ZrSiO4 (I41/amd), F on O's site next to La on Zr's site by DFT-HSE06 (remark: F_O–La_Zr(-2) has rearranged away from the named sites; the host may rearrange around F_O–La_Zr(-2)) -> metastable E(2-/-) - E_VBM 5.34 eV, metastable E_CBM - E(2-/-) 1.11 eV